When As2 Nb1 Ta1 [#44] is calculated with r²SCAN, the E_f is -0.7 eV atom⁻¹. We ran r²SCAN on Ba2 Bi1 Sn6 [#164] and found that its V/N is 32 Å³/atom. We ran r²SCAN on Ca1 Pt4 Sc3 [#123] and found that its reflectivity (450 nm) is 33 %, its reflectivity (550 nm) is 60 %, its reflectivity (633 nm) is 64 % and its reflectivity (650 nm) is 65 %. We ran r2SCAN+DMFT at 600 K with a fixed double counting on Al13 Fe2 Nb5 [#87] (double counting: fixed, bands: r2scan, kelvin: 600) and found that its relative DMFT spectral weight of the magnetic ions at the poorer gap edge (taken as 0 for no gap or a gap set by a wide band) is 0.00 %. We ran HSE on Cs2CaMgBi2 [P-4m2] and found that its theoretical band gap is 1.2 eV. We ran r2SCAN+rVV10 on Ag2 Cl2 I1 Tl1 [#11] and found that its E_f is -0.7 eV atom⁻¹. When Ag2MgSnTe4 [I-42m] is calculated with r2SCAN+rVV10, the average Bader volume of Ag is 25.3 Å3, the average Bader volume of Mg is 8.0 Å3, the average Bader volume of Sn is 26.4 Å3 and the average Bader volume of Te is 44.9 Å3. We ran r2SCAN+U on As1 Mn1 O6 Pd1 [#15] (temp. 600 K) and found that its κph is 6.3 W/(m·K), its isotopically pure lattice thermal conductivity is 6.3 W/(m·K), its lattice thermal conductivity including grain-boundary scattering (100 nm grains) is 5.1 W/(m·K), its lattice component of thermal diffusivity is 1.7 mm²/s, its constant-volume heat capacity is 3.72 MJ/(m³ K) and its specific-heat-weighted anharmonic phonon linewidth in percent of frequency is 2.2.